First-principles data

CuAuCdGeS<sub>3</sub>Te (P1)
functional: PET-OMat-S (machine-learned potential)
unit cell volume (8 atoms): 190.6 Å³

Zn<sub>5</sub>GaSn (P4/mmm)
functional: r²SCAN+SOC
unit cell volume (Z = 1): 124.1 Å³

ordered BaSi<sub>1.25</sub>Ge<sub>0.75</sub> (R3)
functional: PET-OMAD-S (machine-learned potential)
unit cell volume (hexagonal axes, 36 atoms): 925.0 Å³
volume per atom: 25.69 Å³

Bi<sub>3</sub>O<sub>4</sub>Br (P4/mmm)
functional: hybrid DFT (HSE06)
unit cell volume (Z = 1): 145.0 Å³

KNaTl2Br4 (P2/m)
functional: DFT (r2SCAN)
unit cell volume: 274.7 Å³
number of formula units Z: 1

MgZrAs<sub>2</sub> (P-3m1)
functional: DFT (r2SCAN)
unit cell volume (4 atoms): 83.52 Å³
volume per atom: 20.88 Å³

CaPt2GaPb (P4/nmm)
functional: SCAN
unit cell volume: 204.6 Å³
number of atoms in the cell: 10

Zr<sub>6</sub>FeSb (P4<sub>2</sub>/mnm)
functional: DFT (r2SCAN)
unit cell volume: 339.5 Å³
number of atoms in the cell: 16

V2Se5 (P21/m)
functional: r²SCAN+D3(BJ)
unit cell volume (Z = 2): 321.3 Å³
volume per atom: 22.95 Å³

SrTiO<sub>3</sub> (strontium titanium oxide) (Amm2)
functional: PET-MAD-S 1.6 (machine-learned potential)
unit cell volume (Z = 2): 119.4 Å³

LiAm<sub>2</sub>RuO<sub>6</sub> (P2<sub>1</sub>/c)
functional: DFT (r2SCAN)
unit cell volume: 234.2 Å³
number of formula units Z: 2

GeSSe (P2<sub>1</sub>/c)
functional: BEEF-vdW
unit cell volume (12 atoms): 365.1 Å³

LiOH (lithium hydroxide) (R3m)
functional: PBE+D3
unit cell volume (hexagonal axes, 9 atoms): 69.48 Å³

KGdTe4 (P4/nbm)
functional: r²SCAN+rVV10
unit cell volume: 405.6 Å³
number of formula units Z: 2
volume per atom: 33.80 Å³

Zr2TaGe2 (P4/mbm)
functional: DFT (PBEsol)
unit cell volume: 179.2 Å³
number of formula units Z: 2

Al<sub>2</sub>GeSiTe<sub>6</sub> (P1)
functional: r²SCAN+rVV10
unit cell volume: 338.5 Å³
number of atoms in the cell: 10

B2 TiRu (Pm-3m)
functional: DFT (r2SCAN)
unit cell volume: 28.84 Å³
number of formula units Z: 1

ordered Hf<sub>3</sub>Te<sub>0.75</sub>S<sub>0.25</sub> (P1)
functional: hybrid DFT (HSE06)
unit cell volume: 341.3 Å³
number of atoms in the cell: 16

SrCu<sub>3</sub>Ge<sub>2</sub> (C2/m)
functional: DFT (r2SCAN)
unit cell volume: 423.7 Å³
number of atoms in the cell: 24

CrAl<sub>4</sub> (Im-3m)
functional: DFT (PBEsol)
unit cell volume: 179.6 Å³
number of formula units Z: 2

Hf<sub>2</sub>VTe<sub>6</sub> (C2/m)
functional: rev-vdW-DF2
unit cell volume (Z = 2): 526.0 Å³

LaRhNiSnSb (P4/nmm)
functional: PET-OMat-S (machine-learned potential)
unit cell volume (Z = 2): 209.1 Å³

VRh (Cmcm)
functional: r²SCAN+SOC
unit cell volume: 215.2 Å³
number of atoms in the cell: 16
volume per atom: 13.45 Å³

Pt<sub>2</sub>SbS<sub>4</sub> (I4<sub>1</sub>/a)
functional: DFT (r2SCAN)
unit cell volume (28 atoms): 538.4 Å³